First-principles data

Calculations on Cs2Rb2IrO4 (space group C2/m) with r²SCAN yield an elastic constant (C46) of 1.1 GPa.
Calculations on CaGe2F6 (space group C2/c) with r²SCAN yield an elastic constant (C11) of 39.9 GPa, an elastic constant (C12) of 11.3 GPa, an elastic constant (C13) of -10.3 GPa, an elastic constant (C22) of 8.5 GPa, an elastic constant (C23) of -1.5 GPa and an elastic constant (C33) of 14.7 GPa.